First-principles data

ScRb3Sb2Se6 (space group C2/m, #12); r2SCAN+rVV10; 4p-projected electron count per Se site in the occupied bands 4.8; barycentre of the filled part of the Se 4p band referenced to the valence band edge Ev -2.23 eV
MgAl3NOF12 (space group P1); r2SCAN+rVV10; average volume per atom 11 A^3/atom
CdTlNaTe2 (space group C2/m, #12); optB88-vdW; harmonic average of the effective mass of holes over crystal directions 0.624 m₀
GaScO3 (space group R-3, #148); r²SCAN; electron mass m* in the basal (ab) plane 2.1 m₀; c-axis electron effective mass 3.6 m₀